Computed values

cubic PtNi7 (Fm-3m) by r²SCAN -> strongest Raman line efficiency 0 ×10⁻⁹ per cm per sr, total Raman efficiency 0 ×10⁻⁹ per cm per sr
Im-3m Cr(100) with a Cmcm VB(010) overlayer by r2SCAN+rVV10 -> shortest distance across 2.30 Å
K2Hg3Ge2S8 (C2), holes by HSE06 + SOC -> Seebeck coefficient at 300 K (doping 1e+18 per cm³) 460 μV/K, Seebeck coefficient at 300 K (doping 1e+19 per cm³) 266 μV/K, Seebeck coefficient at 300 K (doping 1e+20 per cm³) 100 μV/K, Seebeck coefficient at 300 K (doping 1e+21 per cm³) 25 μV/K
orthorhombic Ga2Se2S (Imm2) by r2SCAN+rVV10 shifted to the HSE06 gap -> refractive index at long wavelengths 2.53, electronic permittivity 6.39, refractive index at 589 nm 2.70, birefringence at long wavelengths 0.034, birefringence at 589 nm 0.012, onset of direct absorption at 1 per μm 2.69 eV
monoclinic PdCuBr6 (C2/m) by r2SCAN+rVV10 -> calculated band gap 0.62 eV
Ag2ScInS4 (I-4) by HSE -> density 4.242 g/cm³, mean distance to the nearest neighbour 2.487 Å, lattice constant a 5.863 Å, lattice constant c 11.47 Å, mean distance from In to its 4 nearest neighbours 2.469 Å, mean distance from Sc to its 4 nearest neighbours 2.452 Å
LaNiSn2 (Cmcm), (131) surface, ending in Ni over Sn by r²SCAN -> tensile surface stress averaged over directions 0.6 N/m
orthorhombic NaGe3Te4 (Cmmm), (201) surface by r2SCAN+rVV10 -> surface energy 0.32 J/m2
monoclinic IrTh2I2 (C2/m) by r2SCAN+rVV10 -> resistivity times mean free path along worst axis 508 ×10⁻¹⁶ Ω m²
triclinic AgAc2LiO4 (P-1), (10-1) surface by r²SCAN -> surface ionization energy 3.74 eV
orthorhombic Zn3Pt2RhZrY2 (Amm2) by r²SCAN -> reflectance (450 nm) 48 %, reflectance (550 nm) 51 %, reflectance (633 nm) 55 %, reflectance (650 nm) 56 %
orthorhombic Al4NiSr (Pmma) by r²SCAN -> elastic constant (C11) 151 GPa, elastic constant (C12) 42.7 GPa, elastic constant (C13) 17.1 GPa, elastic constant (C22) 157 GPa, elastic constant (C23) 41.6 GPa, elastic constant (C33) 68.4 GPa
CuInS2 (Pna21), at 300 K by r²SCAN -> median free path (heat carriers) 200 nm, median speed (heat carriers) 2.1 km/s, median lifetime (heat carriers) 70 ps
triclinic GaAlCs2C4O12 (P-1) by GGA-PBEsol -> volume 13.3 Å³/atom
monoclinic C4H6BCrF5N2 (C2/c) by r2SCAN+rVV10 -> calculated band gap 2.02 eV
K6Fe2O5 (Cm) by r2SCAN+U -> energy above hull 5 meV/atom, density 2.72 g/cm³
tetragonal Al5CoFe4 (P4/mmm) by WC (remark: doubtful) -> density of states within about 0.2 eV of the Fermi level 1.028 states/eV per atom, largest spin moment on one atom 0.618 μB
monoclinic YCa2SbO6 (Pc) by r²SCAN (remark: signs depend on the cell's orientation) -> Pockels coefficient (r23) -3.24 pm/V, Pockels coefficient (r11) -1.91 pm/V, Pockels coefficient (r13) 1.54 pm/V, Pockels coefficient (r21) 1.39 pm/V, Pockels coefficient (r42) -1.13 pm/V, Pockels coefficient (r31) 0.95 pm/V
orthorhombic ZrSr2BaO5 (Immm) by r²SCAN -> energy above hull 58 meV/atom, cohesive energy 6.10 eV/atom, density 5.38 g/cm³
1T-calcium iodide, atomically thin sheet, N = 2 layers by rVV10 -> cleavage energy 0.24 J/m2
tetragonal FeClF (P4_2/mmc) by HSE -> sizes of the largest moments within atomic spheres (Fe) 3.35 μB
cubic Zn6Rh (Fm-3m) by r²SCAN -> field gradient Vzz (Rh) 0.00 ×10²¹ V/m², field gradient Vzz (Zn) -6.86 ×10²¹ V/m², field gradient's asymmetry (Zn) 0.81, quadrupole coupling size (Zn) 20.2 MHz, highest NQR line (Zn) 5.52 MHz
tetragonal CuLaPF (P4/nmm) by r²SCAN -> absorption of a small sphere in water (400 to 700 nm) 9.3 μm²/μm³, absorption of a small sphere in water (700 to 1350 nm) 1.5 μm²/μm³
monoclinic PbGeP2O8 (C2/m) by r²SCAN -> electrons per atom (filled shells, Ge 4p) 1.0, band centre from the valence band top (filled shells, Ge 4p) -6.70 eV, electrons per atom (filled shells, P 3p) 1.1, band centre from the valence band top (filled shells, P 3p) -5.25 eV, electrons per atom (filled shells, O 2p) 5.0, band centre from the valence band top (filled shells, O 2p) -2.92 eV